Calculated properties

crystal  symmetry  case  theory  remark  result
TiHf2Ga  P4/mmm  -  PBEsol  -  bulk modulus K 120 GPa
CmPt2  Fd-3m  at 3 GPa  PBEsol  without LO-TO splitting  maximum zone-center phonon frequency (no LO-TO splitting) 239 cm^-1
Sn3F8  P21/c  F vacancy, site 4e at 0.27 0.69 0.46  DD-RSH-CAM  -  charge-state transition level (+/-) referenced to the VBM 3.07 eV; charge-state transition level (+/-) under the CBM 3.10 eV
Y5Fe2Se2  Cmcm  -  r²SCAN  -  EFG Vzz (Se) 3.51 ×10²¹ V/m²; EFG asymmetry parameter η at the Se site 0.29
SnZnS2  C2  -  PBEsol  -  min. optical phonon freq. at Γ (imag. as negative) 72.75 cm^-1; average high-frequency dielectric constant 9.948; orientationally averaged refractive index in the long-wavelength limit 3.154
Nb2CuAg3  P-6m2  -  MACE-MPA-0 (machine-learned potential)  -  enthalpy of formation 0.25 eV/atom
HgCd2Te2Se  Cmc21  -  r2SCAN+rVV10  -  largest phonon frequency in the Brillouin zone 195 cm^-1; ωLO,max at Γ 195 cm^-1; average phonon frequency ⟨ω⟩ 101 cm^-1; TD derived from the average phonon frequency 195 K; width of the widest forbidden frequency range between phonon bands 16 cm^-1; zero-point energy correction 18.9 meV atom⁻¹
Cs3Al2Sb3  P21/m  Ba on Cs's site, site 2e at 0.96 0.25 0.6  HSE06  further charges may be stable  charge-state transition level (+/0) referenced to the VBM 1.21 eV; charge-state transition level (+/0) under the CBM 0.05 eV